DFT results

r²SCAN+rVV10 run on CaLaPS in R3m, at 300 K finished: lattice thermal conductivity κL in the a direction = 8.0 W/(m·K), b-axis lattice thermal conductivity = 8.0 W/(m·K), phonon thermal conductivity parallel to c = 4.9 W/(m·K)
r²SCAN run on SrYGa2 in P4/mmm, tetragonal finished: G = 26.5 GPa, Young's modulus (Y) = 66.9 GPa, Poisson's ratio = 0.26, mass density = 5.09 g/cc, bulk modulus (K) = 47.1 GPa, universal anisotropy factor AU = 1.5
r²SCAN run on GaRhF6 in R-3, rhombohedral, at 600 K finished: median mean free path of heat carriers = 19 nm, median group velocity of heat-carrying phonons = 3.6 km s⁻¹, median phonon lifetime (heat-carrying modes) = 5.0 ps
r²SCAN run on SrZnGaAl2 in I4mm, tetragonal finished: Zn 3d orbital occupancy per atom = 9.9, normalized first moment of the occupied Zn 3d projected density of states about EF = -7.70 eV, Ga 4s orbital occupancy per atom = 1.2, normalized first moment of the occupied Ga 4s projected density of states about EF = -6.60 eV, Ga 4p orbital occupancy per atom = 2.8, normalized first moment of the occupied Ga 4p projected density of states about EF = -2.71 eV
r²SCAN+rVV10 run on RbTlSnS3 in Cmcm, orthorhombic, 119Sn Mössbauer parameters finished: δ(Sn) relative to CaSnO3 or SnO2 = 1.36 mm/s, tin quadrupole splitting Δ = 1.30 mm/s, zz component of the Sn electric-field-gradient tensor in its principal axis system = -14.7 ×10²¹ V/m², Sn quadrupolar asymmetry parameter ηQ = 0.66
r²SCAN run on BaB4O6F2 in P2_1/c, monoclinic finished: average partial charge on barium by Bader partitioning = 1.73 e, average partial charge on boron by Bader partitioning = 2.45 e, average partial charge on oxygen by Bader partitioning = -1.63 e, average partial charge on fluorine by Bader partitioning = -0.87 e
r²SCAN with spin–orbit coupling run on CsMnO4 in Pnma, orthorhombic, mobile electrons (remark: The electrons are so heavy that they may hop rather than move in bands, which the calculation assumes) finished: thermopower S with 1e+18 carriers/cm³ at 300 K = -761 μV/K, thermopower S with 1e+19 carriers/cm³ at 300 K = -563 μV/K, thermopower S with 1e+20 carriers/cm³ at 300 K = -367 μV/K, thermopower S with 1e+21 carriers/cm³ at 300 K = -184 μV/K
r²SCAN with spin–orbit coupling run on Rb4CaBr6 in R-3c, rhombohedral, p-type transport (remark: The holes are so heavy that they may hop rather than move in bands, which the calculation assumes) finished: thermopower S with 1e+18 carriers/cm³ at 300 K = 624 μV/K, thermopower S with 1e+19 carriers/cm³ at 300 K = 426 μV/K, thermopower S with 1e+20 carriers/cm³ at 300 K = 236 μV/K, thermopower S with 1e+21 carriers/cm³ at 300 K = 84 μV/K
r²SCAN run on SrB2Se4 in Cc finished: vibrational frequency with the highest IR intensity = 537 1/cm, IIR of the strongest band = 266 km/mol, total integrated IR intensity = 1838 km/mol, maximum polar LO phonon wavenumber = 809 1/cm
r²SCAN+rVV10 run on SrCuBi in P63/mmc finished: volume per atom = 27.1 Å³/atom
r²SCAN run on Ta4N5 in I4/m, tetragonal finished: volume per atom = 11.2 Å³/atom
r²SCAN run on RaV12S16 in Cm, monoclinic finished: zz component of the Ra electric-field-gradient tensor in its principal axis system = 29.0 ×10²¹ V/m², Ra quadrupolar asymmetry parameter ηQ = 0.04
r²SCAN with spin–orbit coupling run on RbPbPS4 in Pnma, orthorhombic finished: r2SCAN-calculated gap including spin-orbit effects = 2.54 eV
r²SCAN run on Fe2CuAl in F-43m finished: lightness in the CIE L*a*b* color space = 77, CIE a* = -3, CIELAB yellow-blue coordinate b* = 2, CIELAB chroma C* = 3
r²SCAN run on C26H10F2N4S2 in P-1, triclinic finished: r2SCAN-calculated gap in the absence of spin-orbit effects = 0.50 eV
HSE12s run on rock-salt SnSe, +2.4% uniaxial strain along [110], other dimensions held finished: energy relative to the unstrained structure = 4.346 meV per atom, σ (uniaxial, tension positive) = 2.110 GPa